First-principles data

Within r2SCAN+U, Bi₅Fe₂O₁₂ (C2/m, no. 12) is found to have an avg. on-site spring constant k of Bi of 197 N/m, an avg. on-site spring constant k of Fe of 224 N/m and an avg. on-site spring constant k of O of 124 N/m.
perovskite KZnF₃ was studied in DFT-r2SCAN, where its avg. on-site spring constant k of K equals 41 N/m, its avg. on-site spring constant k of Zn equals 185 N/m and its avg. on-site spring constant k of F equals 88 N/m.